Computed values

[r²SCAN+rVV10] platinum diselenide (PtSe₂) (space group R3̄m, rhombohedral), neutral Pt monovacancy, Pt-rich chemical potentials: variation of the total magnetic moment = 0.0 Bohr magnetons
[r²SCAN+U] rhodonite (manganese metasilicate) (space group P1̄, triclinic), neutral O monovacancy, 2i site at (0.19, 0.45, 0.9), O-rich conditions: variation of the total magnetic moment = 0.0 Bohr magnetons
[r2SCAN meta-GGA] CdZn₂S₃ (space group Cc, monoclinic), neutral Zn monovacancy, Wyckoff 4a, (x, y, z) = (0.0, 0.25, 0.5), Zn-rich chemical potentials: variation of the total magnetic moment = 0.0 Bohr magnetons